First-principles data

Crystal, Symmetry, Case, Functional, Remark, Result
rock-salt MgS, Fm-3m, start: r²SCAN, G₀W₀@r2SCAN, -, smallest vertical quasi-particle gap at the G₀W₀ level with an r²SCAN reference 5.69 eV; minimum direct gap minus fundamental gap from G0W0 on top of r2SCAN 0.92 eV
phosphorene on SnSe, -, -, r2SCAN+rVV10, -, adhesion energy 21.1 meV/Å²; interlayer separation 3.34 angstrom; interlayer dipole step 0.0886 eV
La2MnAgAs2O2, No. 115, "neutral oxygen monovacancy, Wyckoff 1d, x = 0, y = 0, z = 0.5, oxygen-rich growth conditions", r2SCAN meta-GGA, -, defect formation energy without geometry optimisation 5.58 eV; change in net magnetic moment 2 μ_B
MnGa4, No. 58, -, DFT (PBEsol), not the ground state, lowest zone-centre optic mode frequency (negative when imaginary) 12.40 1/cm
(100) Mn2Hg5 surface, No. 127, 14.6 Å thick layer, HSE06 hybrid DFT, -, calculated E_gap 0.00 eV
Al2PAs, No. 31, -, GFN1-xTB (tight binding), -, Debye temperature from elastic constants 390.2 K
Nb5Ga2C4, No. 194, -, DFT (PBEsol), -, mass density 7.53 g/cc; decomposition energy (negative if stable) 12 meV/atom; electronic density of states at the Fermi level N(EF) 0.45 per eV per atom
Pnnm NiSb2(010)/Fm-3m Li3Sb(110), -, -, r2SCAN+rVV10, this method failed a lab check: work of separation, interface separation energy 0.949 J m-2